{"compound": "cubic LuF3 (lutetium fluoride)", "space_group": "No. 221", "method": "DFT (PBEsol)", "conventional cell volume [Å³]": 77.65, "number of atoms in the cell": 4, "volume per atom [Å³]": 19.41}
{"compound": "orthorhombic InZrTaN4 (indium zirconium tantalum nitride)", "space_group": "No. 62", "method": "r2SCAN meta-GGA", "conventional cell volume [Å³]": 336.8, "number of atoms in the cell": 28}
{"compound": "hexagonal Al-Sc-Ga compound AlScGa", "space_group": "No. 194", "method": "PET-OMat-S (machine-learned potential)", "conventional cell volume (Z = 2) [Å³]": 109.8}
{"compound": "tetragonal Al-Pb compound Al4Pb", "space_group": "No. 87", "method": "DFT (PBEsol)", "conventional cell volume [Å³]": 196.7, "number of atoms in the cell": 10}
{"compound": "tetragonal Mg-La compound MgLa2", "space_group": "No. 123", "method": "AM05", "conventional cell volume (Z = 2) [Å³]": 190.4, "volume per atom [Å³]": 31.73}
{"compound": "Zr2HfGeO8", "space_group": "I-4", "method": "DFT (PBE)", "conventional cell volume [Å³]": 268.9, "number of formula units Z": 2}
{"compound": "NbTi5C2N2", "space_group": "C2", "method": "r2SCAN meta-GGA", "conventional cell volume (Z = 2) [Å³]": 235.3, "volume per atom [Å³]": 11.76}
{"compound": "cubic TaNb3C4 (tantalum niobium carbide)", "space_group": "No. 221", "method": "PET-MAD-S 1.6 (machine-learned potential)", "conventional cell volume [Å³]": 90.26, "number of formula units Z": 1, "volume per atom [Å³]": 11.28}
{"compound": "monoclinic Ag2GeS3", "space_group": "No. 9", "method": "r2SCAN meta-GGA", "conventional cell volume (24 atoms) [Å³]": 533.5, "volume per atom [Å³]": 22.23}
{"compound": "trigonal Rb-Li-Au compound RbLi2Au3", "space_group": "No. 164", "method": "r2SCAN+SOC", "conventional cell volume [Å³]": 136.3, "number of formula units Z": 1}
{"compound": "trigonal SrRhIrO6 (strontium rhodium iridium oxide)", "space_group": "No. 149", "method": "r2SCAN meta-GGA", "conventional cell volume (Z = 1) [Å³]": 125.1, "volume per atom [Å³]": 13.90}
{"compound": "stibnite Sb2S3", "method": "rev-vdW-DF2", "conventional cell volume [Å³]": 484.2, "number of formula units Z": 4, "volume per atom [Å³]": 24.21}
{"compound": "trigonal HfVBr6 (hafnium vanadium bromide)", "space_group": "No. 162", "method": "rVV10", "conventional cell volume (8 atoms) [Å³]": 237.8}
{"compound": "monoclinic La3BiS3 (lanthanum bismuth sulfide)", "space_group": "No. 12", "method": "HSE06 hybrid DFT", "conventional cell volume (Z = 4) [Å³]": 952.6, "volume per atom [Å³]": 34.02}
{"compound": "orthorhombic Hf3ReRu2Si3 (hafnium rhenium ruthenium silicide)", "space_group": "No. 38", "method": "r2SCAN+rVV10", "conventional cell volume (18 atoms) [Å³]": 277.9}
{"compound": "tetragonal La2Pt4InSi3 (lanthanum platinum indium silicide)", "space_group": "No. 115", "method": "MACE-MPA-0 (machine-learned potential)", "conventional cell volume [Å³]": 197.3, "number of atoms in the cell": 10}